Computed values

Task: estimate the r2SCAN result for AlLiNbRh [F$\bar{4}$3m].
Answer: total (electronic + ionic) dielectric constant 39.0

Task: estimate the r2SCAN result for AlGaN$_{5}$Sc$_{3}$ [Imm2] (+1.5% biaxial strain parallel to (010)).
Answer: total (electronic + ionic) dielectric constant 76.3

Task: estimate the r2SCAN+rVV10 result for 3R-AgO$_{2}$Rh.
Answer: total (electronic + ionic) dielectric constant 12.2

Task: estimate the r2SCAN result for SSeZn$_{2}$ [P$\bar{4}$m2].
Answer: total (electronic + ionic) dielectric constant 9.0

Task: estimate the r2SCAN+rVV10 result for RbLiCl2 [Cmcm].
Answer: total (electronic + ionic) dielectric constant 7.8

Task: estimate the r2SCAN+rVV10 result for CKNSe [Pbcm].
Answer: total (electronic + ionic) dielectric constant 5.6

Task: estimate the r2SCAN result for Na$_{2}$NiP$_{2}$ [Cmcm].
Answer: total (electronic + ionic) dielectric constant 19.5

Task: estimate the PBE result for N$_{4}$Zr$_{3}$ [I$\bar{4}$3d].
Answer: total (electronic + ionic) dielectric constant 15.9
Measurements on N4Zr3 (amorphous) find a static permittivity of 36 (film, grown by atomic layer deposition).

Q: What does PBEsol give for HfSiC2 [P3m1]?
A: The total (electronic + ionic) dielectric constant is 18.0.

Task: estimate the r2SCAN result for BaO$_{3}$Zn$_{2}$ [Cmc2$_{1}$].
Answer: total (electronic + ionic) dielectric constant 12.9

Q: What does r2SCAN give for Cs2HfO3 [Cmcm]?
A: The total (electronic + ionic) dielectric constant is 12.5.

Task: estimate the r2SCAN result for BaBr$_{2}$Cl$_{4}$ [C2/m].
Answer: total (electronic + ionic) dielectric constant 14.5

Task: estimate the r2SCAN result for Rb2Pb2Si4O11 [C2].
Answer: total (electronic + ionic) dielectric constant 6.8

Q: What does PBEsol give for Al$_{3}$InN$_{4}$ [Cm]?
A: The total (electronic + ionic) dielectric constant is 9.6.

Task: estimate the r2SCAN result for O$_{4}$ReTl [P$\bar{4}$].
Answer: total (electronic + ionic) dielectric constant 9.5

Task: estimate the PBEsol result for In$_{2}$O$_{3}$ [R3m] (remark: doubtful).
Answer: total (electronic + ionic) dielectric constant 16.9